monoclinic HfO2 (P2_1/c), N substituting for O next to Li at an interstitial site by PBE0 (remark: N_O–Li_i(+6) may not be converged; N_O(+5) may not be converged) -> pairing energy ((N_O-Li_i)^{••••••} formed from N_O^{•••••} + Li_i^{•}, isolated defects minus complex) -0.32 eV